* Au3ScO6 (space group P-1), at 600 K: r2SCAN meta-GGA median speed (heat carriers along the worst direction) 1.4 km/s, median lifetime (heat carriers along the worst direction) 6.4 ps
* CaB2C2 (space group I4/mcm), for T = 600 K: r2SCAN meta-GGA median speed (heat carriers along the worst direction) 3.6 km/s, median lifetime (heat carriers along the worst direction) 3.5 ps
* RuAgTeO6 (space group P-31c), for T = 300 K: r2SCAN meta-GGA median speed (heat carriers along the worst direction) 1.2 km/s, median lifetime (heat carriers along the worst direction) 11 ps
* AgPd2(PO4)2 (space group Fddd), at 300 K: r2SCAN meta-GGA median speed (heat carriers along the best direction) 2.2 km/s, median lifetime (heat carriers along the best direction) 15 ps
* Al2BaSe2S2 (space group Cccm), for T = 300 K: r2SCAN+rVV10 median speed (heat carriers along the best direction) 1.6 km/s, median lifetime (heat carriers along the best direction) 8.5 ps
* NdKS2 (space group R-3m), for T = 600 K: r2SCAN+rVV10 median speed (heat carriers along the best direction) 1.8 km/s, median lifetime (heat carriers along the best direction) 4.2 ps
* Nd4Si3S12 (space group R3c), for T = 300 K: r2SCAN meta-GGA median speed (heat carriers along the best direction) 1.5 km/s, median lifetime (heat carriers along the best direction) 3.2 ps
* CaZn2Si2O7·H2O (space group Aea2), at 300 K: r2SCAN meta-GGA median speed (heat carriers) 3.1 km/s